Within EAM (force field), Fe2CoNi2 (R-3m) is found to have a unit cell volume (hexagonal axes, Z = 3) of 167.7 Å³.